First-principles data

* rhombohedral Bi1 In1 Ni2 O6 [R3], neutral vacant O site: r2SCAN with the RPA's correction energy of a vacancy of O with the RPA's correction 1.69 eV